First-principles data

HgS<sub>2</sub>Zn in R3m, #160 / AM05 / cell volume (hexagonal axes, 12 atoms): 274.8 Å³
CuSr in P6<sub>3</sub>/mmc, #194 / vdW-DF-cx / cell volume (8 atoms): 240.5 Å³
Mn4FeGa in C2/m / r²SCAN / cell volume (12 atoms): 160.2 Å³ / volume per atom: 13.35 Å³
Bi<sub>2</sub>P<sub>2</sub>Ti<sub>3</sub>Zr in P-6m2, #187 / GGA-PBEsol / cell volume (16 atoms): 304.3 Å³
CoF<sub>6</sub>OV in P1, #1 / r2SCAN+rVV10 / cell volume: 462.6 Å³ / number of atoms in the cell: 36
Ga4GeSb2Te in I-42m / r²SCAN / cell volume (Z = 2): 443.8 Å³ / volume per atom: 27.74 Å³
As<sub>8</sub>GaO<sub>32</sub>Sc<sub>7</sub> in I-42m, #121 / r²SCAN / cell volume (Z = 2): 1093 Å³ / volume per atom: 11.39 Å³
MgHgGePbP4 in I-4 / rVV10 / cell volume: 406.9 Å³ / number of atoms in the cell: 16 / volume per atom: 25.43 Å³
AgNaTe in P4/nmm, #129 / LDA / cell volume: 142.2 Å³ / number of formula units Z: 2 / volume per atom: 23.70 Å³
hexagonal LaCl3 in P63/m / LDA / cell volume: 198.3 Å³ / number of formula units Z: 2
palladium metaarsenate in P-31m, #162 / GGA-PBEsol / cell volume (Z = 1): 95.90 Å³
CuInMn<sub>2</sub> in F-43m, #216 / GGA-PBEsol / cell volume (Z = 4): 227.2 Å³ / volume per atom: 14.20 Å³